1. alpha-quartz-type gallium orthoarsenate, Si$_{As}$: r2SCAN with HSE06 band edges (remark: further charges may be stable) ZPL position for electron capture by a center of charge 0 2.88 eV, Franck-Condon shift d$_{FC}$ for capture of an electron by a center of charge 0 1.10 eV, mean energy of the phonons coupled to electron capture by a center of charge 0 71 meV, lower-bound estimate of the Huang–Rhys parameter S for electron trapping in charge state 0 15.4, classical barrier for electron capture by multiphonon emission at a center of charge 0 0.72 eV, peak emission energy E$_{em}$ for electron capture at charge 0 (if radiative) 1.78 eV